Calculated properties

Task: estimate the r2SCAN + SOC result for mobile holes (h⁺) in magnesium selenide (MgSe) (space group R3m, no. 160).
Answer: Seebeck coefficient at 300 K and a carrier concentration of 1e+18 cm⁻³ 588 μV/K, Seebeck coefficient at 300 K and a carrier concentration of 1e+19 cm⁻³ 391 μV/K, Seebeck coefficient at 300 K and a carrier concentration of 1e+20 cm⁻³ 208 μV/K and Seebeck coefficient at 300 K and a carrier concentration of 1e+21 cm⁻³ 63 μV/K